DFT results

When Hf2RuGe2 (P4/mbm) is calculated with PBEsol+DMFT, the linear specific heat coefficient γ is 3.380 mJ/(mol K²).
When Co4PdPt3 (I4/mmm) is calculated with PBEsol+DMFT, the linear specific heat coefficient γ is 226.08 mJ/(mol K²).
When Hf2VC (P6_3/mmc) is calculated with PBEsol+DMFT, the linear specific heat coefficient γ is 29.920 mJ/(mol K²).
When Cr2Fe3CoGa2C2 (Fmmm) is calculated with PBEsol+DMFT, the linear specific heat coefficient γ is 159.2 mJ/(mol K²).